DFT results

| Formula | Symmetry | Method | Vzz at the Ba nucleus [×10²¹ V/m²] | EFG asymmetry (Ba) | Absolute value of the nuclear quadrupole coupling constant of barium [MHz] | Position of the highest-frequency peak in the barium NQR spectrum [MHz] | Vzz at the La nucleus [×10²¹ V/m²] | EFG asymmetry (La) |
|---|---|---|---|---|---|---|---|---|
| BaLaZnRuO6 | P1 | r²SCAN | -6.37 | 0.24 | 36.4 | 18.4 | -9.65 | 0.16 |